Zr-Mn-Ni compound ZrMnNi4 (F-43m), (111) surface plane / r2SCAN / molecular N2 adsorption energy (DFT, r2SCAN): -1.11 eV